Calculated properties

Crystal & Space group & Functional & Result \\
\hline
Cu$_{17}$Hg$_{7}$Ge$_{7}$PS$_{32}$ & P$\bar{4}$2m, #111 & r2SCANh & conventional cell volume 1250 Å³; number of atoms in the cell 64; volume per atom 19.53 Å³ \\
Hf$_{2}$Sn & Cmmm, #65 & optB88-vdW & conventional cell volume (Z = 4) 265.3 Å³ \\
Cs$_{2}$HgF$_{6}$ & P6$_{3}$mc, #186 & r²SCAN & conventional cell volume (Z = 2) 364.5 Å³; volume per atom 20.25 Å³ \\
ferroelectric RDP (RbH$_{2}$PO$_{4}$) & - & r²SCAN & conventional cell volume (64 atoms) 851.2 Å³; volume per atom 13.30 Å³ \\
TiAl3-type TaPt$_{3}$ & - & GGA-PBEsol & conventional cell volume (8 atoms) 123.0 Å³; volume per atom 15.37 Å³ \\
CaNdAlO4 & Pnma & HSE & conventional cell volume 408.8 Å³; number of atoms in the cell 28 \\
WN & P63/mmc & r²SCAN & conventional cell volume (Z = 2) 40.14 Å³ \\
B2NAs & C2/m & GFN1-xTB (tight binding) & conventional cell volume (Z = 4) 162.8 Å³ \\
BaCdIO6 & P312 & r²SCAN & conventional cell volume 149.0 Å³; number of atoms in the cell 9; volume per atom 16.55 Å³ \\
In$_{3}$AlGa$_{3}$P$_{2}$As$_{5}$ & Cm, #8 & HSE & conventional cell volume 684.0 Å³; number of atoms in the cell 28; volume per atom 24.43 Å³ \\
BiFe3O6 & Pc & r2SCAN+U & conventional cell volume 895.2 Å³; number of formula units Z 8 \\
Ba$_{2}$ZrTeO$_{6}$ & R3m, #160 & r²SCAN & conventional cell volume (hexagonal axes) 468.3 Å³; number of atoms in the cell 30 \\
TeSO$_{4}$ & Cc, #9 & r²SCAN & conventional cell volume 362.2 Å³; number of formula units Z 4; volume per atom 15.09 Å³ \\
CSe2 & Pnma & BLYP+D3(BJ) & conventional cell volume (12 atoms) 330.3 Å³ \\
Zr$_{4}$Pd$_{2}$N & Fd$\bar{3}$m, #227 & r²SCAN & conventional cell volume (112 atoms) 1947 Å³ \\
CsTlRuCl$_{6}$ & F$\bar{4}$3m, #216 & SevenNet-l3i5 (machine-learned potential) & conventional cell volume 1079 Å³; number of formula units Z 4; volume per atom 29.97 Å³ \\